DFT results

Task: estimate the PBEsol+U result for RuVO4 (Cmmm, #65).
Answer: unit-cell volume 120.1 Å³ and number of atoms in the cell 12

Task: estimate the r²SCAN result for In3GaS4 (P-6m2).
Answer: unit cell volume 419.7 Å³, number of atoms in the cell 16 and volume per atom 26.23 Å³

Task: estimate the r2SCAN+SOC result for GeSiC (P3m1, #156).
Answer: cell volume V 84.07 Å³ and number of atoms in the cell 6

Q: What does EAM (force field) give for PdAu (R-3m, #166)?
A: The unit cell volume (hexagonal axes) is 95.06 Å³ and the number of formula units Z is 3.

Q: What does PET-OMAD-S (machine-learned potential) give for Rb2ZnS2 (Ibam)?
A: The volume of the unit cell (Z = 4) is 561.0 Å³ and the volume per atom is 28.05 Å³.

Q: What does PBEsol give for Si2GeO6 (C2, #5)?
A: The volume of the unit cell (18 atoms) is 235.3 Å³.

Task: estimate the PBE0 result for trigonal Mg3Bi2.
Answer: volume of the conventional unit cell (5 atoms) 138.9 Å³

Q: What does r²SCAN give for LaCuTe2 (Pmma, #51)?
A: The conventional cell volume is 266.8 Å³ and the number of atoms in the cell is 8.

Task: estimate the r²SCAN result for PtNi3Cu2Al4 (P3m1, #156).
Answer: unit-cell volume (Z = 1) 137.0 Å³

Q: What does PBEsol give for GeGa2Te4 (I-4m2, #119)?
A: The unit-cell volume (Z = 2) is 371.6 Å³ and the volume per atom is 26.54 Å³.

Task: estimate the r²SCAN result for ScCu4Au (F-43m).
Answer: unit cell volume 331.0 Å³ and number of atoms in the cell 24

Task: estimate the PBEsol result for Nb4W5Co (P4/mmm, #123).
Answer: unit cell volume 158.2 Å³, number of formula units Z 1 and volume per atom 15.82 Å³

Q: What does r²SCAN give for Ca3Au3PSb2 (P-62m, #189)?
A: The volume of the unit cell (9 atoms) is 205.9 Å³ and the volume per atom is 22.88 Å³.

Task: estimate the r²SCAN result for LaAg3Ga2 (C2/m).
Answer: volume of the unit cell 496.6 Å³ and number of atoms in the cell 24

Q: What does r²SCAN give for NaNiUS4 (P21/m, #11)?
A: The conventional cell volume (Z = 2) is 290.8 Å³.

Q: What does PET-OMAD-S (machine-learned potential) give for Y3InN4 (R-3m, #166)?
A: The volume of the conventional unit cell (hexagonal axes) is 331.5 Å³ and the number of formula units Z is 3.

Task: estimate the GFN1-xTB (tight binding) result for Ga3InN4 (P-43m).
Answer: conventional cell volume 110.4 Å³ and number of atoms in the cell 8

Q: What does PBE give for L21 LuCu2In?
A: The unit cell volume is 284.1 Å³, the number of formula units Z is 4 and the volume per atom is 17.75 Å³.

Task: estimate the PBE result for rutile GeO2 (P42/mnm, #136).
Answer: volume of the conventional unit cell 59.65 Å³ and number of atoms in the cell 6

Task: estimate the SCAN result for AlN (P42/mnm, #136).
Answer: unit cell volume 86.18 Å³ and number of atoms in the cell 8

Q: What does AM05 give for matlockite-type BaFCl (P4/nmm)?
A: The cell volume V is 139.4 Å³ and the number of atoms in the cell is 6.

Q: What does r2SCAN+rVV10 give for Ag2HgGeTe4 (I-4, #82)?
A: The volume of the unit cell (Z = 2) is 507.0 Å³.

Q: What does PBE give for In2GaSb3 (Imm2)?
A: The cell volume V (Z = 2) is 415.3 Å³.

Q: What does r2SCAN+rVV10 give for PtSnO (P-1, #2)?
A: The cell volume V is 1086 Å³, the number of atoms in the cell is 72 and the volume per atom is 15.08 Å³.

Q: What does r²SCAN give for LiCaLaF6 (P3, #143)?
A: The cell volume is 111.3 Å³, the number of atoms in the cell is 9 and the volume per atom is 12.37 Å³.

Q: What does r2SCAN+SOC give for In5PSb4 (R3m)?
A: The unit-cell volume (hexagonal axes) is 997.0 Å³, the number of atoms in the cell is 30 and the volume per atom is 33.23 Å³.

Task: estimate the PET-MAD-S 1.6+D3(BJ) (machine-learned potential) result for Cd3Hg2Zn3S8 (P3m1).
Answer: unit cell volume 366.6 Å³ and number of formula units Z 1

Q: What does PET-OMat-S (machine-learned potential) give for Nb3Rh (Cmcm, #63)?
A: The conventional cell volume (Z = 4) is 274.8 Å³.

Q: What does r2SCAN+rVV10 give for K3CeU3Se8 (R-3m, #166)?
A: The volume of the conventional unit cell (hexagonal axes, 45 atoms) is 1434 Å³.

Q: What does r²SCAN give for cubic antiperovskite Ca3PbO?
A: The volume of the unit cell is 114.3 Å³ and the number of formula units Z is 1.

Q: What does MACE-MPA-0 (machine-learned potential) give for MgZn6O7 (Imm2, #44)?
A: The unit cell volume is 346.8 Å³ and the number of formula units Z is 2.

Task: estimate the BEEF-vdW result for CaTeSe2 (P4mm, #99).
Answer: cell volume 114.6 Å³ and number of atoms in the cell 4